Calculated properties

Calculations on a copper monovacancy in AlGaCu2Se2S2 (C2, No. 5) (at (0, 0, 0), Wyckoff 2a) with DFT-HSE06 yield a charge-state transition level (0/-) referenced to the VBM of 0.10 eV and a charge-state transition level (0/-) under the CBM of 2.07 eV.

With r²SCAN with HSE06 band edges, we obtain for antisite aluminum on the sulfur sublattice in chalcopyrite AlAgS2 (remark: further charges may be stable) a charge-state transition level (3+/2+) referenced to the VBM of 0.80 eV, a charge-state transition level (3+/2+) under the CBM of 2.35 eV, a charge-state transition level (2+/+) referenced to the VBM of 0.83 eV, a charge-state transition level (2+/+) under the CBM of 2.33 eV, a charge-state transition level (+/0) referenced to the VBM of 1.79 eV and a charge-state transition level (+/0) under the CBM of 1.36 eV.

With DFT-HSE06, we obtain for a substitutional sulfur impurity at the carbon site complexed with interstitial oxygen in 4H-SiC (remark: at or just beyond a band edge in HSE06) a charge-state transition level (0/-) referenced to the VBM of 3.21 eV and a charge-state transition level (0/-) under the CBM of -0.07 eV.

Calculations on a substitutional zirconium impurity at the hafnium site complexed with interstitial copper in monoclinic HfO2 (P21/c, No. 14) with PBE0 yield a charge-state transition level (3+/2+) referenced to the VBM of 1.00 eV, a charge-state transition level (2+/+) referenced to the VBM of 2.80 eV and a charge-state transition level (+/-) referenced to the VBM of 5.16 eV.

With DFT-HSE06, we obtain for the sulfur self-interstitial in AlCuS2 (P-4m2, No. 115) a charge-state transition level (0/2-) referenced to the VBM of 1.95 eV and a charge-state transition level (0/2-) under the CBM of 0.81 eV.

With DFT-HSE06, we obtain for V on Lu's site in zircon-type LuVO4 (I41/amd) a charge-state transition level (2+/+) referenced to the VBM of 0.85 eV, a charge-state transition level (2+/+) under the CBM of 3.63 eV, a charge-state transition level (+/0) referenced to the VBM of 1.82 eV, a charge-state transition level (+/0) under the CBM of 2.66 eV, a charge-state transition level (0/-) referenced to the VBM of 4.01 eV and a charge-state transition level (0/-) under the CBM of 0.47 eV.

With r²SCAN+rVV10 with HSE06 band edges, we obtain for a substitutional magnesium impurity at the copper site in SnCdCuAgSe4 (I-4, No. 82) a charge-state transition level (+/0) referenced to the VBM of 0.61 eV and a charge-state transition level (+/0) under the CBM of 0.01 eV.

Calculations on O vacancy in NaCa2Si3O8(OH) (P-1) (site 2i at 0.04 0.99 0.19) with DD-RSH-CAM (remark: further charges may be stable) yield a charge-state transition level (2+/0) referenced to the VBM of 4.51 eV and a charge-state transition level (2+/0) under the CBM of 4.76 eV.

Calculations on Al on Sn's site in chalcopyrite ZnSnP2 (I-42d) with DFT-HSE06 yield a charge-state transition level (0/-) referenced to the VBM of 0.04 eV and a charge-state transition level (0/-) under the CBM of 1.63 eV.

With r²SCAN with HSE06 band edges, we obtain for Mg on Sc's site in Ba2ScSbO6 (Fm-3m) (remark: further charges may be stable) a charge-state transition level (0/-) referenced to the VBM of 0.67 eV and a charge-state transition level (0/-) under the CBM of 4.67 eV.

Calculations on a substitutional carbon impurity at the oxygen site complexed with a substitutional tungsten impurity at the indium site in bixbyite In2O3 with DFT-r2SCAN (remark: C_O–W_In(+5) has rearranged away from the named sites; the host may rearrange around C_O–W_In(+5); C_O–W_In(+5) may not be converged; a level of C_O–W_In may be missing) yield a charge-state transition level (5+/3+) referenced to the VBM of 0.42 eV.

With DFT-HSE06, we obtain for a substitutional chlorine impurity at the oxygen site complexed with a substitutional silicon impurity at the aluminum site in alpha-Al2O3 (remark: Cl_O–Si_Al(-2) has rearranged away from the named sites; the host may rearrange around Cl_O–Si_Al(-2)) a charge-state transition level (-/2-) referenced to the VBM of 7.56 eV and a charge-state transition level (-/2-) under the CBM of 0.54 eV.

Calculations on interstitial copper in melt-quenched amorphous Hf18.18La18.18O63.64 (averaged over sites) with DFT-r2SCAN (remark: the same calculation in HSE06 failed its lab check; a learned potential made the glass) yield a charge-state transition level (3+/2+) referenced to the VBM of 0.28 eV, a charge-state transition level (2+/+) referenced to the VBM of 1.07 eV, a charge-state transition level (+/0) referenced to the VBM of 3.86 eV, a charge-state transition level (0/-) referenced to the VBM of 2.93 eV and a charge-state transition level (+/-) referenced to the VBM of 3.39 eV.

With r²SCAN with HSE06 band edges, we obtain for Zn vacancy in ZnS (P3m1) (site 1b at 1/3 2/3 0.13) a charge-state transition level (-/2-) referenced to the VBM of 1.32 eV and a charge-state transition level (-/2-) under the CBM of 2.06 eV.

With DFT-HSE06, we obtain for Zr on La's site in LaBiCu2O2S2 (P4mm) a charge-state transition level (+/0) referenced to the VBM of 1.42 eV and a charge-state transition level (+/0) under the CBM of 0.00 eV.

Calculations on a substitutional aluminum impurity at the gallium site complexed with a substitutional carbon impurity at the oxygen site in monoclinic Ga2O3 with DFT-HSE06 (remark: Al_Ga–C_O(+4) has rearranged away from the named sites; Al_Ga–C_O(+2) has rearranged away from the named sites; the host may rearrange around Al_Ga–C_O(+2)) yield a charge-state transition level (4+/2+) referenced to the VBM of 2.31 eV and a charge-state transition level (4+/2+) under the CBM of 1.87 eV.

With DFT-HSE06, we obtain for a substitutional carbon impurity at the silicon site in melt-quenched amorphous Hf16.67O66.67Si16.67 (averaged over sites) (remark: this method failed its lab check; a learned potential made the glass; the carrier often lies away from the defect) a charge-state transition level (+/0) referenced to the VBM of 0.78 eV, a charge-state transition level (+/0) under the CBM of 5.16 eV, a charge-state transition level (0/-) referenced to the VBM of 5.03 eV, a charge-state transition level (0/-) under the CBM of 0.91 eV, a charge-state transition level (-/2-) referenced to the VBM of 3.98 eV and a charge-state transition level (-/2-) under the CBM of 1.96 eV.

With r²SCAN with HSE06 band edges, we obtain for P vacancy in InAlP2 (P-4m2) a charge-state transition level (-/2-) referenced to the VBM of 2.15 eV and a charge-state transition level (-/2-) under the CBM of 0.12 eV.

With r²SCAN with HSE06 band edges, we obtain for a substitutional lanthanum impurity at the barium site in BaMg3C4O12 (R32, No. 155) (remark: further charges may be stable) a charge-state transition level (+/-) referenced to the VBM of 4.99 eV, a charge-state transition level (+/-) under the CBM of 1.83 eV, a charge-state transition level (-/2-) referenced to the VBM of 5.84 eV, a charge-state transition level (-/2-) under the CBM of 0.97 eV, a charge-state transition level (2-/3-) referenced to the VBM of 6.16 eV and a charge-state transition level (2-/3-) under the CBM of 0.65 eV.

With DFT-HSE06, we obtain for a substitutional sulfur impurity at the oxygen site in cubic MgO2 a charge-state transition level (+/0) referenced to the VBM of 0.81 eV and a charge-state transition level (+/0) under the CBM of 5.54 eV.

Calculations on a substitutional lanthanum impurity at the strontium site in K2NiF4-type TiSr2O4 with DFT-HSE06 yield a charge-state transition level (+/0) referenced to the VBM of 3.52 eV and a charge-state transition level (+/0) under the CBM of 0.00 eV.

Calculations on a substitutional sulfur impurity at the fluorine site in TaBaF7 (Pa-3, No. 205) (Wyckoff 24d, x = 0.05, y = 0.12, z = 0.26) with r²SCAN with HSE06 band edges (remark: further charges may be stable) yield a charge-state transition level (3+/+) referenced to the VBM of 3.13 eV, a charge-state transition level (3+/+) under the CBM of 4.93 eV, a charge-state transition level (+/0) referenced to the VBM of 3.73 eV, a charge-state transition level (+/0) under the CBM of 4.33 eV, a charge-state transition level (0/-) referenced to the VBM of 4.86 eV and a charge-state transition level (0/-) under the CBM of 3.20 eV.

With r²SCAN with HSE06 band edges, we obtain for a substitutional germanium impurity at the boron site in Cd2B2O5 (P-1, No. 2) (Wyck. 2i, x/a = 0.33, y/b = 0.33, z/c = 0.66) a charge-state transition level (+/-) referenced to the VBM of 3.08 eV and a charge-state transition level (+/-) under the CBM of 1.28 eV.

Calculations on a substitutional calcium impurity at the aluminum site complexed with a substitutional hafnium impurity at the aluminum site in AlN with DFT-HSE06 (remark: at or just beyond a band edge in HSE06) yield a charge-state transition level (-/2-) referenced to the VBM of 5.91 eV and a charge-state transition level (-/2-) under the CBM of -0.31 eV.